First-principles data

Formula	Space group	Functional	Misfit strain for the best simple lattice match to Si(111) [%]
Al2 O4 Pb1	Ama2	DFT (r2SCAN)	21.2